First-principles data

Q: What does GGA-PBEsol give for TaAl5 [P4/mmm]?
A: The cell volume V (6 atoms) is 97.20 Å³.

Task: estimate the r2SCAN+U result for MgCoCr4O8 [F-43m].
Answer: unit cell volume (56 atoms) 581.3 Å³ and volume per atom 10.38 Å³

Q: What does r2SCAN+rVV10 give for K2Pb2TeS2 [C2/m, No. 12]?
A: The unit-cell volume is 491.3 Å³, the number of formula units Z is 2 and the volume per atom is 35.09 Å³.

Q: What does r²SCAN give for Ca2PBr [R-3m, No. 166]?
A: The cell volume V (hexagonal axes) is 325.1 Å³, the number of formula units Z is 3 and the volume per atom is 27.09 Å³.

Q: What does r²SCAN give for hcp Re [P63/mmc]?
A: The unit cell volume is 29.40 Å³ and the number of atoms in the cell is 2.

Q: What does r²SCAN give for YCuAlGa [Cmc21]?
A: The unit-cell volume is 283.8 Å³, the number of atoms in the cell is 16 and the volume per atom is 17.74 Å³.

Task: estimate the GGA-PBEsol result for Li4Sn2Se3STe2 [P1] (remark: doubtful).
Answer: unit-cell volume 318.8 Å³ and number of formula units Z 1

Task: estimate the AM05 result for manganese bismuth telluride [R-3m, No. 166].
Answer: unit cell volume (hexagonal axes) 656.0 Å³ and number of formula units Z 3

Task: estimate the PET-OMAD-S (machine-learned potential) result for K3PS2Se2 [Fmm2, No. 42].
Answer: unit cell volume (32 atoms) 914.7 Å³ and volume per atom 28.58 Å³

Q: What does r²SCAN give for V5Si3 [I4/mcm]?
A: The unit cell volume (32 atoms) is 410.9 Å³.

Q: What does rVV10 give for C4H4O2 [P2_1, No. 4] (remark: doubtful: two programs disagree under rVV10)?
A: The unit-cell volume (Z = 2) is 197.0 Å³.

Task: estimate the PET-OMat-S (machine-learned potential) result for Pd5Pb3 [Pbam, No. 55].
Answer: unit-cell volume (Z = 2) 312.3 Å³